According to HSE, yttrium ultraphosphate (YP5O14) [P1, triclinic] has a calculated minimum vertical gap between the valence and conduction bands of 7.47 eV and a calculated SOC-corrected band gap of 7.45 eV. According to HSE, the vacancy–lithium complex (Vac_Zn–Li_Zn) in zinc-blende ZnSe (remark: Li_Zn–v_Zn can rearrange into a lower defect; the host may rearrange around v_Zn(+1)) has an E_bind (Li_Zn′ + Vac_Zn^• → (Li_Zn–Vac_Zn)^×, isolated defects minus complex) of 0.65 eV. At the r²SCAN level, Cs3Hg2F9 [P-3m1] shows an elastic shear modulus of 10.2 GPa, an E-modulus of 26.8 GPa, a Poisson coefficient of 0.31, a ρ of 5.67 g/cm³, a bulk modulus of 23.2 GPa and an A^U of 0.09. According to r²SCAN+rVV10, InAl2Sb3 [Cc, monoclinic] has an In 5s electron count per atom (filled states) of 1.1, a VBM-referenced center of mass of the occupied In 5s partial DOS of -5.80 eV, an In 5p electron count per atom (filled states) of 1.9, an Al 3p electron count per atom (filled states) of 1.9, a Sb 5s electron count per atom (filled states) of 1.4 and a VBM-referenced center of mass of the occupied Sb 5s partial DOS of -9.41 eV. At the r²SCAN+rVV10 with HSE06 band edges level, P42/mnm RuO2(100) on Fm-3m ZrO2(111) (remark: this method failed a lab check: a barrier's change between two metals on one substrate) shows a Schottky barrier height for electrons of 2.82 eV and a Schottky barrier height for holes of 2.18 eV. At the r²SCAN level, Pt3Cu4Zn [Pmmm, orthorhombic] shows a heat of formation of -0.27 eV atom⁻¹. At the r²SCAN+rVV10 and r²SCAN level, 2H-molybdenum(IV) selenide shows a peak center of the strongest Raman line of 248 1/cm, a percentage of the total Raman spectral area in the strongest line of 79, a Raman scattering efficiency S of the strongest mode of 3600 ×10⁻⁹ per cm per sr, a spectrally integrated Raman efficiency (all bands) of 4600 ×10⁻⁹ per cm per sr and an isotropic average of the electronic dielectric tensor of 12.78. Experiment gives it an electronic permittivity of 17.1 (2H, in the basal plane, infrared reflectivity). At the r²SCAN level, strontium orthogermanate (Sr2GeO4) [P-3m1, trigonal] shows a bulk modulus of 72 GPa. According to HSE, Pt on Si's site in amorphous Si2N2O (mean over sites) (remark: this method failed its lab check in oxides; a learned potential made the glass) has an acceptor level (-1/0) above Ev of 1.71 eV, an acceptor level (-1/0) below Ec of 2.97 eV, a double acceptor level (-2/-1) above Ev of 2.60 eV and a double acceptor level (-2/-1) below Ec of 2.09 eV. According to r²SCAN+rVV10, Hg2PoTe [I-42d] has a ρ of 8.43 g/cm³, an energy relative to competing phases of 15 meV per atom, a crystal binding energy relative to isolated atoms of 1.70 eV atom⁻¹ and a density of states at the Fermi level of 0.01 per eV per atom. At the r²SCAN+U+rVV10 level, MnTiF6·6H2O [R-3, rhombohedral] shows a distance to the convex hull of 0.0 meV per atom and a ρ of 2.08 g/cm³. When MnTiF6(H2O)6 (R-3m) is measured, the density is 2.07 g/cm³ (pycnometry). At the r²SCAN with HSE06 band edges level, aluminum replacing titanium (Al_Ti) in ilmenite-type zinc metatitanate shows a ZPL energy for electron capture by the 0 charge state of 3.93 eV, a relaxation energy E_rel (electron capture, initial charge 0) of 1.03 eV, a ⟨ħω⟩ (e⁻ capture, initial q = 0) of 56 meV, a lower bound to the Huang-Rhys S factor for electron capture at a centre in charge state 0 of 18.5, a configuration-coordinate crossing-point barrier for electron capture by the 0 charge state of 2.04 eV and an Eem (radiative e⁻ capture, initial charge 0) of 2.90 eV. At the AMSET without the carriers' screening of phonons (r²SCAN's bands fitted to HSE06's, with spin-orbit coupling) level, Mg2HgZn2Se5 [Cmc21] (temperature: 600, bands: hse06, carriers: holes, doping: 19) shows a S (AMSET, p = 10¹⁹ cm⁻³, T = 600 K) of 448 uV/K, a p-type PF_max (AMSET, 600 K) of 5.4 μW/(cm K²), a doping-optimised p-type AMSET power factor along the most favourable axis at 600 K of 7.5 μW/(cm K²), a ratio of the maximum p-type power factor along the best axis to the worst-axis power factor at the same carrier concentration (AMSET, 600 K) of 3.9 and a peak p-type ZT at 600 K with an assumed lattice thermal conductivity of 0.27. At the DD-RSH-CAM level, an oxygen vacancy defect (Vac_O) in 2H delafossite copper aluminum dioxide (remark: further charges may be stable) shows a double donor level (+1/+2) above Ev of 0.82 eV, a double donor level (+1/+2) below Ec of 3.52 eV, a donor level (0/+1) above Ev of 1.72 eV and a donor level (0/+1) below Ec of 2.63 eV. At the r²SCAN + SOC level, NaLi2(NH)(NH2) [Pm, monoclinic] shows a valence-band spin splitting Δv of 0.00 meV and a spin splitting of the conduction band of 0.00 meV. At the r²SCAN level, delafossite CuScO2 [R-3m] (at 600 K) shows a lattice thermal conductivity of 9.7 W m⁻¹ K⁻¹, a κ_lat without phonon-isotope scattering of 9.7 W m⁻¹ K⁻¹, a lattice thermal conductivity including grain-boundary scattering (100 nm grains) of 6.7 W m⁻¹ K⁻¹, a thermal diffusivity α (lattice only) of 3.2 mm²/s, an isochoric volumetric heat capacity of 3.04 MJ/(m³ K) and a mode-heat-capacity-weighted average anharmonic linewidth as a percentage of frequency of 4.4. At the r²SCAN level, Sc4PdSnO [Cmcm, orthorhombic] shows a zz component of the Sn electric-field-gradient tensor in its principal axis system of -4.53 ×10²¹ V/m², an EFG asymmetry parameter η at the Sn site of 0.17, a zz component of the O electric-field-gradient tensor in its principal axis system of 2.00 ×10²¹ V/m², an EFG asymmetry parameter η at the O site of 0.14, a magnitude of the O quadrupole coupling constant of 1.24 MHz and a highest-frequency O NQR line of 0.370 MHz. According to r²SCAN, a substitutionally disordered alloy of FexAl1−xPt3 (x = 0.5) [Pm-3m, cubic] has a mean atomic volume of 14.7 Å3/atom. According to r²SCAN+rVV10 shifted to the HSE06 gap, C4HF3N2O [P2_1/c, monoclinic] has an index of refraction at 589 nm along a principal axis tilted 38° from a of 1.59, a refractive index nb at 589 nm of 1.76 and a n at 589 nm along the indicatrix axis 48° from the crystallographic c axis of 1.91. At the r²SCAN level, magnesium wolframate (MgWO4) [C2/c, monoclinic] shows a non-SOC r2SCAN band gap of 4.07 eV. Experimentally, MgWO4 (wolframite, P2/c) has a band gap of 4.06 eV (direct, optical absorption). At the BEEF-vdW level, tetragonal Nb5Ge3 (at 10 GPa) shows a density of states within about 0.4 eV of the Fermi energy of 0.438 states/eV per atom. According to r²SCAN, Ca5MoN5 [Pbcm, orthorhombic] has an elastic shear modulus of 54.6 GPa, an E-modulus of 137 GPa, a Poisson coefficient of 0.25, a ρ of 3.47 g/cm³, a bulk modulus of 91.1 GPa and an A^U of 0.15. At the r²SCAN level, WMoBeB [Amm2, orthorhombic] shows a reflectance at a wavelength of 450 nm of 47 %, a reflectance at a wavelength of 550 nm of 49 %, a reflectance at a wavelength of 633 nm of 48 % and a reflectance at a wavelength of 650 nm of 49 %. At the r²SCAN shifted to the HSE06 gap level, Na2Si3P3 [C2/m] shows a calculated absorption onset energy minus bandgap of 0.38 eV, a direct absorption onset at α = 10 μm⁻¹ of 2.85 eV, an α at 589 nm (direct transitions only) of 0.41 per μm and a η_max of an ideal 0.5 μm thick solar cell (direct transitions only) of 14.5 %.